Simulation summary

orthorhombic YZn5Ga2 (Immm) | r2SCAN | Vzz(Y) -2.73 ×10²¹ V/m² | yttrium electric field gradient (EFG) asymmetry parameter 0.79 | Vzz(Ga) 1.59 ×10²¹ V/m² | gallium electric field gradient (EFG) asymmetry parameter 0.98 | Ga quadrupolar coupling magnitude 6.59 MHz | max. NQR freq. (Ga) 3.78 MHz
triclinic BeIn2Si5S12 (P1) | r2SCAN | ρ_calc 2.87 g/cm3 | energy relative to competing phases 46 meV per atom | cohesion energy 4.10 eV atom⁻¹
SrCuO2 (Cmcm), -2% biaxial strain in the (010) plane | PET-OMAD-S (machine-learned potential) | strain energy per atom 5.722 meV per atom | avg. in-plane stress (+ = tension) -3.373 GPa
half-Heusler LiAuSb | r2SCAN | reflectance dip wavelength 500 nm | reflectivity at the bottom of the spectral dip 7 %
monoclinic lithium trihydrogen selenite (Pc), n-type carriers | HSE06 + spin-orbit coupling | Seebeck coefficient S at T = 600 K and doping concentration 1e+18 cm⁻³ -708 μV/K | Seebeck coefficient S at T = 600 K and doping concentration 1e+19 cm⁻³ -510 μV/K | Seebeck coefficient S at T = 600 K and doping concentration 1e+20 cm⁻³ -314 μV/K | Seebeck coefficient S at T = 600 K and doping concentration 1e+21 cm⁻³ -133 μV/K
trigonal Ba2Cd2O2SeS (P3m1) | r2SCAN + spin-orbit coupling | valence-band spin-splitting energy 0.00 meV | SOC-induced conduction-band spin splitting 0.00 meV | SOC-induced spin-splitting parameter α (conduction band) 0.09 eV Å
LaBe2Ge2 (I4/mmm) | r2SCAN | mean atomic volume 17.2 A^3/atom
Sn3Pb3S2Se4 (C2), -1% biaxial strain in the (010) plane | r2SCAN+SOC | strain energy per atom 1.578 meV per atom | avg. in-plane stress (+ = tension) -0.938 GPa
tetragonal Sr2MgAu3Al4 (P-4m2) | r2SCAN (remark: metallic, and in good metals electrons carry most of the heat) | Pugh ratio (K/G) 2.32 | longitudinal speed of sound 4.07 km s⁻¹ | transverse wave speed cT 2.13 km s⁻¹ | Debye sound velocity vD 2.38 km s⁻¹ | Debye temperature 254 K | lower limit of lattice thermal conductivity 0.59 W m⁻¹ K⁻¹
PdAsSe (P213) | r2SCAN | superconducting gap parameter Δ 0.17 meV | spread in the pairing gap Δ 35 % | superconducting London penetration depth 67 nm | coherence length 330 nm | phonon-enhanced Sommerfeld coefficient 6.7 mJ/(K² mol of formula units) | electronic density of states N(EF) for both spin directions 0.64 per eV per atom
trigonal ytterbium oxyselenide (P-3m1), under 3 GPa pressure | PBEsol (remark: 4f levels left out) | mh* (harmonic average over directions) 0.552 m_0 | shear modulus (VRH average) 77.97 GPa | E_VRH 198.2 GPa | elastic stiffness constant C11 237.9 GPa | elastic stiffness constant C12 108.6 GPa
KRa2IO6 (Fm-3m) | r2SCAN | electron effective mass for density of states calculations 0.47 m_0 | NC (300 K) 8.1e+18 cm⁻³ | energy separation to the next conduction band 2.00 eV | effective mass of holes 3.9 m_0 | valence band DOS mass 14 m_0 | valence-band effective DOS at 300 K 1.3e+21 cm⁻³
monoclinic mercurous azide (P21/c) | r2SCAN+rVV10 | hole effective mass along b 0.44 m_0 | hole effective mass mh* at 7° from [100] 0.83 m_0 | hole effective mass at 7° from the c* axis 11 m_0
Ba2RuNbO6 (I4/mmm) | r2SCAN | mean atomic volume 13.3 A^3/atom
ScNbCu (P4/nmm) | r2SCAN | modulus of rigidity (G) 41.8 GPa | modulus of elasticity 110 GPa | Poisson's ratio ν 0.32 | ρ_calc 6.39 g/cm3 | incompressibility K 103 GPa | elastic anisotropy (universal index) 0.78
CuAu-ordered Ga2SbAs (P-4m2), Pm on Ga's site, in the growth that favours it most | r2SCAN+rVV10 with HSE06 band edges | ΔEf(q = +2) with the Fermi energy at the VBM 3.34 eV | ΔEf(q = +1) with the Fermi energy at the VBM 2.71 eV | ΔEf(q = 0) with the Fermi energy at the VBM 2.37 eV | ΔEf(q = -1) with the Fermi energy at the VBM 3.67 eV
triclinic CsSe3 (P-1), in the unit cell of CsS3 | EV93 | electron band mass 0.69 m_0
N_Si substitutional impurity at the TiSi(111)∥Si(001) interface, 1.12×10¹⁴ cm⁻² | r2SCAN (remark: another sort of site lies lower; the reference site may not be converged; an idealized interface; this method failed its lab check) | segregation energy relative to bulk silicon -2.32 eV | impurity segregation energy (interface minus bulk TiSi) -1.42 eV | transfer energy from bulk Si to bulk TiSi -0.91 eV
YPO4 (100) (zircon type) covered by Pd (001) | r2SCAN+rVV10 (remark: this method failed a lab check: a work of adhesion's change between two substrates) | interfacial work of separation 0.900 J/m^2 | work of adhesion Wad (at most 2γ_metal) 0.904 J/m^2 | contact angle θ 125 deg
ScZnGa2 (Cmcm) | r2SCAN | reflectance dip wavelength 520 nm | reflectivity at the bottom of the spectral dip 54 %
triclinic MgGa2Te2Se2 (P1), evaluated at temperature T = 300 K | r2SCAN+rVV10 | phonon frequency at 50% of cumulative κ_lat (grain size 100 nm) 42 cm-1 | phonon frequency at 90% of cumulative κ_lat (grain size 100 nm) 86 cm-1
tetragonal AgCuIn4 (P4/mmm) | LDA | lowest optical phonon frequency at Γ (imaginary shown as negative) 71.15 cm-1
rhombohedral MgCdZn2Te4 (11-20) (R3m), 6.6 Å thick film | HSE06 | computed min. direct gap 2.660 eV
amorphous Co–Nb–Hf–Si (55 at.% Co, 20 at.% Nb, 10 at.% Hf and 15 at.% Si) | r2SCAN (remark: a learned potential made the glass) | constant-volume specific heat (harmonic approximation, 100 K) 0.189 kJ/(kg K) | constant-volume specific heat (harmonic approximation, 150 K) 0.251 kJ/(kg K) | constant-volume specific heat (harmonic approximation, 200 K) 0.283 kJ/(kg K) | constant-volume specific heat (harmonic approximation, 250 K) 0.301 kJ/(kg K) | constant-volume specific heat (harmonic approximation, 300 K) 0.312 kJ/(kg K) | constant-volume specific heat (harmonic approximation, 400 K) 0.324 kJ/(kg K)